First-principles data

Crystal & Symmetry & System & Theory & Result \\
\hline
perovskite FeO$_3$Sr & - & - & PBEsol+DMFT at 600 K & magnetic-ion contribution to the states at the poorer edge of the DMFT gap (0 if there is no gap or a wide band sets it) 0.00 % \\
cubic MgSe$_4$Ti$_2$ & Fd$\bar{3}$m & j: 0.3, double counting: fixed, bands: pbesol, kelvin: 600 & PBEsol+DMFT at 600 K with J = 0.3 eV and a fixed double counting & magnetic-ion contribution to the states at the poorer edge of the DMFT gap (0 if there is no gap or a wide band sets it) 0.00 % \\
hexagonal AlLa$_3$PdS$_7$ & P6$_3$ & u: 8.2, j: 0.93, double counting: following, bands: pbesol, kelvin: 600 & PBEsol+DMFT at 600 K with U = 8.2 eV and J = 0.93 eV & magnetic-ion contribution to the states at the poorer edge of the DMFT gap (0 if there is no gap or a wide band sets it) 0.00 % \\
monoclinic Hf$_5$N$_5$Ti & C2/m & - & r2SCAN+DMFT at 600 K & magnetic-ion contribution to the states at the poorer edge of the DMFT gap (0 if there is no gap or a wide band sets it) 0.00 % \\
orthorhombic Fe$_2$MnSn$_3$ & Cmmm & - & r2SCAN+DMFT at 600 K with a fixed double counting & magnetic-ion contribution to the states at the poorer edge of the DMFT gap (0 if there is no gap or a wide band sets it) 0.00 % \\
tetragonal Fe$_2$Si$_2$Sr & I4/mmm & double counting: fixed, bands: r2scan, kelvin: 600 & r2SCAN+DMFT at 600 K with a fixed double counting & magnetic-ion contribution to the states at the poorer edge of the DMFT gap (0 if there is no gap or a wide band sets it) 0.00 % \\
V2FeAl & F-43m & double counting: fixed, bands: r2scan, kelvin: 600 & r2SCAN+DMFT at 600 K with a fixed double counting & magnetic-ion contribution to the states at the poorer edge of the DMFT gap (0 if there is no gap or a wide band sets it) 0.00 % \\
Fe3CoAl4 & P4/mmm & double counting: fixed, bands: r2scan, kelvin: 600 & r2SCAN+DMFT at 600 K with a fixed double counting & magnetic-ion contribution to the states at the poorer edge of the DMFT gap (0 if there is no gap or a wide band sets it) 0.00 % \\
MgVO2 & R-3m & - & r2SCAN+DMFT at 600 K & magnetic-ion contribution to the states at the poorer edge of the DMFT gap (0 if there is no gap or a wide band sets it) 91 % \\
orthorhombic Fe$_{14}$GeZn & Cmmm & - & r2SCAN+DMFT at 600 K with a fixed double counting & magnetic-ion contribution to the states at the poorer edge of the DMFT gap (0 if there is no gap or a wide band sets it) 0.00 %; DMFT average long-lived local moment per Fe atom 1.63 Bohr magnetons \\
orthorhombic BCoW & Pnma & double counting: fixed, bands: r2scan, kelvin: 600 & r2SCAN+DMFT at 600 K with a fixed double counting & magnetic-ion contribution to the states at the poorer edge of the DMFT gap (0 if there is no gap or a wide band sets it) 0.00 % \\
AcFe2Ge2 & I4/mmm & j: 0.95, double counting: fixed, bands: r2scan, kelvin: 600 & r2SCAN+DMFT at 600 K with J = 0.95 eV and a fixed double counting & magnetic-ion contribution to the states at the poorer edge of the DMFT gap (0 if there is no gap or a wide band sets it) 0.00 % \\